First-principles data

According to BLYP, YGe2 (I41/amd) (+1% biaxial strain in the (001) plane) has a density of states within about 0.2 eV of the Fermi level of 0.343 states/eV per atom.
At the r²SCAN level, MnTa2Se4 (No. 12) shows a sizes of spin moments (with spin-orbit coupling, Mn) of 4.24 μB.
At the r2SCAN+rVV10 level, Bi12NbO20 (I23) shows a flatness of the equilibrium shape of 1, an elongation of the equilibrium shape of 1 and a formation energy of a 5 nm particle of -1.407 eV per atom.
According to r²SCAN, La6Zn5Si (Cmmm) has a width of hyperbolic range of 0.00 eV and a mean interband ε2 from 800 to 2500 nm of 39.